First-principles data

K2MnZr2S6 (space group C2/m); r²SCAN+rVV10; effective electron mass at 2° to the a direction: 0.76 m₀; electron effective mass along b: 0.94 m₀; electron effective mass m_e* at 2° from the (001) normal: 2.4 m₀
Co2Ni2CuAl5 (space group P2/m); SevenNet-l3i5 (machine-learned potential); lowest zone-center optical phonon frequency (negative if imaginary): 95.82 cm⁻¹
cubic SrTiO3 (space group Pm-3m), Ta_Sr, in the growth that favours it most; r²SCAN with HSE06 band edges (remark: further charges may be stable; The perfect crystal gains by a distortion that a defect or a carrier set off in another calculation, so it is probably unstable at 0 K, and these numbers are for the undistorted form); E_form at the VBM (q = +2): -4.20 eV
Ba2Mg2SiGe (space group Pmc21); PBE0; cell volume per atom: 28.0 Å³ per atom
Ba3AgBiO6 (space group R-3c); r2SCAN meta-GGA; highest LO frequency of the IR-active modes: 538 cm⁻¹
Mg3Ni2Ga (space group Fd-3m); r2SCAN meta-GGA; electronic DOS at the Fermi energy: 0.42 per eV per atom
MnGaAl3 (space group Imma); r2SCAN meta-GGA; average net Bader charge per Mn atom: -1.40 e; average net Bader charge per Ga atom: -0.48 e
Cu4V3O8 (space group R3); r²SCAN+U; modulus of elasticity in shear: 44 GPa; Young's modulus (Y): 118 GPa